Simulation summary

Formula	Symmetry	Case	Theory	Result
Fm-3m Cu(111) covered by Cmmm Nb5B6(010), coincidence cell 4	-	-	r2SCAN+rVV10	work of separation W_sep 3.77 J/m^2; shortest interfacial contact distance 2.48 Å; ΔΦ (Nb5B6 relative to Cu) -0.846 eV
SnTa3B2	No. 194	-	r²SCAN	B 2p electron count per atom (filled states) 2.5; occupied B 2p band centre relative to E_F -3.44 eV
Ga3Os	No. 136	-	r²SCAN	Pugh's ductility index (B/G) 1.74; longitudinal wave velocity 5.09 km s⁻¹; transverse speed of sound 2.90 km s⁻¹; average speed of sound 3.22 km s⁻¹; θ_Debye 367 K; κ_ph,min 0.89 W m-1 K-1
CrCu2S4	No. 111	at 300 K	r2SCAN+rVV10	percentage ratio of third-order to harmonic forces under classical thermal sampling 17; percentage contribution of four-phonon processes to the scattering of heat-carrying phonons 9; percentage of κ_lat carried by phonon coherences 2
F-43m GaP(110) on Fm-3m LaN(100)	-	-	r2SCAN+rVV10	work of separation W_sep 0.946 J/m^2; shortest interfacial contact distance 1.98 Å; interfacial dipole energy 2.31 eV
Ba2SmNbO6	Fm-3m	-	r²SCAN	heat of formation -3.3 eV/atom
SrGeF	-	(11-20) film, about 8 Å thick (on the ordered crystal's own axes)	rMS-RPBEl	CBM depth below vacuum 2.6 eV
WUTlO6	No. 74	-	r2SCAN+U	net magnetization 0.0 μB per atom
SnAu	No. 62	-	r²SCAN	ρλ product along the least favorable axis 9.82 ×10⁻¹⁶ Ω m²
Sn3NbS7Se	No. 156	-	rVV10	density of electronic states g(E) within roughly 0.4 eV on either side of the Fermi level 0.226 states/eV per atom
SeS	C2	holes	r2SCAN + SOC	thermopower at 900 K for a doping level of 1e+18 cm⁻³ 759 uV/K; thermopower at 900 K for a doping level of 1e+19 cm⁻³ 561 uV/K; thermopower at 900 K for a doping level of 1e+20 cm⁻³ 365 uV/K; thermopower at 900 K for a doping level of 1e+21 cm⁻³ 184 uV/K
TiCe2Na3S6	No. 12	-	r²SCAN	electric field gradient V_zz at Ti 5.76 ×10²¹ V/m²; asymmetry parameter of the electric field gradient at Ti 0.41; Ti quadrupolar coupling constant C_Q (absolute value) 34.4 MHz; max. NQR freq. (Ti) 7.24 MHz
V2GaO5	No. 15	-	r2SCAN+U	vibrational Helmholtz energy A_vib at 50 K 72 meV/atom; vibrational Helmholtz energy A_vib at 100 K 70 meV/atom; vibrational Helmholtz energy A_vib at 200 K 62 meV/atom; vibrational Helmholtz energy A_vib at 298 K 47 meV/atom; vibrational Helmholtz energy A_vib at 600 K -34 meV/atom; vibrational Helmholtz energy A_vib at 1000 K -196 meV/atom
In2Ba3O5Te	No. 123	-	r²SCAN	Fermi-level DOS including spin-orbit effects 0.007 per eV per atom
Sn2ZrHf5Ge	No. 38	-	TM	heat of formation -0.6 eV/atom
Sc6SiGeC2	No. 225	-1.6% biaxial strain in the (001) plane	PBEsol	lowest zone-center optical phonon frequency (negative if imaginary) 81.22 1/cm